| Formula | Symmetry | Method | Result |
|---|---|---|---|
| ZnCd3Sb4P4 | P1 | MACE-MPA-0 (machine-learned potential) | unit cell volume 321.1 Å³; number of formula units Z 1 |
| Sc2SbAsSe6 | Pm | PET-OMat-S (machine-learned potential) | unit cell volume 264.7 Å³; number of atoms in the cell 10 |
| FeIr4Si2 | R-3m | OFR2 | unit cell volume (hexagonal axes) 290.5 Å³; number of formula units Z 3 |
| Co4HfZrSi4 | Cmmm | mBEEF | unit cell volume 258.0 Å³; number of formula units Z 2 |
| LaSrMg4 | F-43m | MACE-MPA-0 (machine-learned potential) | conventional cell volume (Z = 4) 714.2 Å³ |
| CrF3 | R-3c | PBEsol | volume of the conventional unit cell (hexagonal axes, 24 atoms) 277.5 Å³ |
| KLiInAs2 | C2/m | r²SCAN+rVV10 | cell volume V 497.2 Å³; number of formula units Z 4 |
| LiVOsSi | F-43m | MS-PBEl | unit cell volume 200.2 Å³; number of atoms in the cell 16 |
| BeCu2SnS4 | I-4 | r2SCAN | unit cell volume (Z = 2) 293.9 Å³ |
| CsOsWO6 | Imma | r²SCAN+rVV10 | unit cell volume 536.0 Å³; number of formula units Z 4; volume per atom 14.89 Å³ |
| ZnSiO3 ilmenite | - | PBE | cell volume V (hexagonal axes) 281.9 Å³; number of formula units Z 6 |
| Cs3RbI4 | Pm-3m | r²SCAN+rVV10 | unit cell volume 438.6 Å³; number of formula units Z 1; volume per atom 54.82 Å³ |